Calculations on Hf2Zr2TiC3N2 (C2/m, monoclinic) with DFT (r2SCAN) yield a cell volume of 238.6 Å³, a number of formula units Z of 2 and a volume per atom of 11.93 Å³.